Na2BaSiO4 (space group I-42m) by r²SCAN -> unit cell volume (16 atoms) 225.0 Å³, volume per atom 14.06 Å³
V2Nd2O7 (space group Fd-3m) by PET-OMat-S (machine-learned potential) -> unit cell volume (Z = 8) 1106 Å³, volume per atom 12.57 Å³
Au3SrBa (space group Amm2) by MACE-MPA-0 (machine-learned potential) -> volume of the conventional unit cell 604.3 Å³, number of formula units Z 4
Fe22TiB6 (space group Fm-3m) by r²SCAN -> unit cell volume 1217 Å³, number of formula units Z 4
CuNiSr2P2 (space group P-6m2) by AM05 -> unit cell volume 118.8 Å³, number of atoms in the cell 6
barium aluminate (BaAl2O4) (space group P6322) by r²SCAN -> cell volume V (Z = 2) 208.6 Å³, volume per atom 14.90 Å³
tantalum oxyphosphate (TaO(PO4)) (space group P4/n) by r²SCAN -> unit cell volume 166.2 Å³, number of formula units Z 2
PbZn3Se4 (space group P-43m) by optB88-vdW -> cell volume (8 atoms) 221.8 Å³, volume per atom 27.72 Å³
strontium orthosilicate (Sr2SiO4) (space group Fddd) by PBEsol -> cell volume (Z = 8) 834.8 Å³
Pu2YRb3Te6 (space group C2/m) by r2SCAN+rVV10 -> conventional cell volume 912.0 Å³, number of formula units Z 2, volume per atom 38.00 Å³
GaMg2AgO4 (space group I-42m) by r²SCAN -> unit cell volume (Z = 2) 202.0 Å³, volume per atom 12.63 Å³
HgZnMn2Sb4 (space group P-3m1) by MACE-MPA-0 (machine-learned potential) (remark: not the ground state) -> volume of the conventional unit cell 374.9 Å³, number of atoms in the cell 16